| Formula | Space group | Theory | Remark | Formation energy [eV per atom] |
|---|---|---|---|---|
| orthorhombic La2Ni8RhAl | Cmmm | DFT-r2SCAN | - | -0.35 |
| triclinic BaSbS2F | P-1 | r2SCAN+rVV10 | - | -2.00 |
| trigonal ZrTiSe2Te2 | P-3m1 | r2SCAN+D3(BJ) | - | -1.20 |
| monoclinic Na10Cu6MgO12 | Cm | r2SCAN+U | - | -1.33 |
| monoclinic Gd2C2Cl | C2/c | DFT-r2SCAN | - | -1.07 |
| double perovskite Ba2GdSbO6 | - | DFT-HSE06 | doubtful: it includes the strain energy of another functional's geometry | -2.76 |
| tetragonal Ca4Sc2Ga4O13 | I-42m | DFT-PBEsol | - | -2.61 |
| tetragonal FeHf7Zr8O32 | I-42m | DFT-r2SCAN | - | -3.56 |
| hexagonal ZrFe2Sb | P63/mmc | DFT-HSE06 | not the ground state | -0.15 |
| hexagonal RbKNaP | P63mc | DFT-PBEsol | - | -0.26 |
| BaTeP2O8 | C2/m | DFT-PBEsol | - | -2.21 |
| orthorhombic Ga3AlPSb3 | Amm2 | rSCAN | doubtful: it includes the strain energy of another functional's geometry | -0.25 |
| monoclinic Zr4SnSi3 | P21/m | DFT-r2SCAN | - | -0.81 |
| orthorhombic Sc4ZrSb5 | Immm | r2SCAN+rVV10 | - | -1.06 |
| cubic YScCuGa | F-43m | DFT-r2SCAN | - | -0.46 |
| monoclinic C7H4I2O | P21 | DFT (LDA) | doubtful: it includes the strain energy of another functional's geometry | -0.07 |